At the r2SCAN+rVV10 with HSE06 band edges level, a hydrogen vacancy defect in C4H5AgN2 in P21/c (reduced coordinates (0.16, 0.48, 0.11), position 4e) shows a (0/+) thermodynamic transition level above the valence band edge of 0.52 eV, a (0/+) thermodynamic transition level below the conduction band edge of 4.06 eV, a (-/0) thermodynamic transition level above the valence band edge of 3.27 eV and a (-/0) thermodynamic transition level below the conduction band edge of 1.31 eV.

According to r2SCAN with HSE06 band edges, interstitial nitrogen in phenacite-type Ge3N4 (remark: further charges may be stable) has a (3-/-) thermodynamic transition level above the valence band edge of 2.89 eV.

At the r2SCAN+rVV10 with HSE06 band edges level, Si on Ga's site in Cu2InGaTe2Se2 in C2 shows a (0/+) thermodynamic transition level above the valence band edge of 0.97 eV and a (0/+) thermodynamic transition level below the conduction band edge of 0.01 eV.

At the HSE06 hybrid DFT level, N vacancy in KC3O4N3 in C2/m (site 8j at 0.11 0.26 0.79) shows a (-/0) thermodynamic transition level above the valence band edge of 1.50 eV and a (-/0) thermodynamic transition level below the conduction band edge of 0.11 eV.

At the r2SCAN with HSE06 band edges level, interstitial hydrogen in skutterudite Ge3Ir2S3 shows a (-/+) thermodynamic transition level above the valence band edge of 0.24 eV and a (-/+) thermodynamic transition level below the conduction band edge of 1.35 eV.

According to r2SCAN with HSE06 band edges, a sulfur vacancy defect in BaAgSF in P4/nmm (remark: further charges may be stable) has a (0/2+) thermodynamic transition level above the valence band edge of 0.87 eV and a (0/2+) thermodynamic transition level below the conduction band edge of 1.66 eV.

According to r2SCAN with HSE06 band edges, lithium at the zinc position in Cu2ZnSnSe3S in P1 has a (-/0) thermodynamic transition level above the valence band edge of 0.03 eV and a (-/0) thermodynamic transition level below the conduction band edge of 0.87 eV.

At the HSE06 hybrid DFT level, erbium on the molybdenum site in ErMoO4Cl in C2/m (remark: 4f levels left out) shows a (0/+) thermodynamic transition level above the valence band edge of 0.76 eV, a (0/+) thermodynamic transition level below the conduction band edge of 3.00 eV, a (3-/2-) thermodynamic transition level above the valence band edge of 2.22 eV and a (3-/2-) thermodynamic transition level below the conduction band edge of 1.53 eV.